Computed values

| formula | symmetry | theory | remark | result | measured |
|---|---|---|---|---|---|
| Cu3P2O8 | P-1 | r²SCAN | - | electron DOS mass m_de 13 m_0; N_C (300 K) 1.2e+21 per cm³; ΔE to next CB (same spin) 0.01 eV; m_h 3.0 m_0; density-of-states mass m_d* for holes 4.3 m_0; valence-band effective DOS at 300 K 2.2e+20 per cm³ | - |
| a-Si–Y–Zr–O–N (20.1 at.% Si, 9.1 at.% Y, 8.7 at.% Zr, 43.4 at.% O and 18.6 at.% N) | - | r2SCAN+rVV10 | a learned potential made the glass | k_min(300 K) in the Cahill-Pohl model 1.1 W/(m·K); Cahill-Pohl minimum thermal conductivity at high temperature 1.3 W/(m·K); longitudinal sound velocity 6.14 km s⁻¹; shear wave speed 3.39 km s⁻¹ | - |
| SrMg2Bi2 (0001) [P-3m1]/MgGeAs2 (110) [I-42d] junction | - | r2SCAN+rVV10 with HSE06 band edges | - | conduction band offset of SrMg2Bi2 with respect to MgGeAs2 -0.21 eV | - |
| Zn4Pd4Gd3 | Immm | r²SCAN | - | shear modulus 23 GPa; modulus of elasticity 64 GPa | - |
| In2Pd3Sc | P-3m1 | r²SCAN | - | L* value 72; a* coordinate in CIELAB color space 2; b* 5; C* value in CIELAB color space 5 | - |
| Al3SrLiN4 | P-1 | r²SCAN | - | Fröhlich coupling constant α for electrons 1.64; electron polaron binding energy E_p 105 meV; electron effective mass including polaronic renormalisation 0.71 m_0; dimensionless Fröhlich hole–phonon coupling constant 2.49; E_bind of the hole polaron 162 meV; m* (hole polaron) 2.0 m_0 | - |
| LiTaO3 | Pnma | HSE06+BSE | - | binding energy of the lowest Q = 0 exciton 0.481 eV; refractive index at 589 nm including excitonic effects 2.251 | LiTaO3 (R3c): refractive index 2.175 (single crystal, at 589 nm) |
| Ga2PdRh | P4/mmm | r²SCAN | - | (ρλ)_max (worst transport axis) 13.1 ×10⁻¹⁶ Ω m² | - |